With r²SCAN, we obtain for colquiriite-type LiCaGaF6 an in-plane (ab) electron effective mass of 0.63 m₀ and an electron m* (∥ c) of 0.62 m₀.
With r²SCAN+rVV10, we obtain for CsLu2CuTeSe3 (space group Cmc21) a B0 of 50 GPa.